Q: What does r2SCAN+rVV10 give for Cs2Bi2ZnS5 in Pnma?
A: The nearest neighbours (Zn–S) is 2.33 Å, the nearest neighbours (Bi–S) is 2.64 Å and the nearest neighbours (Cs–S) is 3.42 Å.

Task: estimate the r2SCAN+rVV10 result for Ge5AsTe4 in I4/mmm.
Answer: nearest neighbours (Ge–As) 2.60 Å and nearest neighbours (Ge–Te) 2.87 Å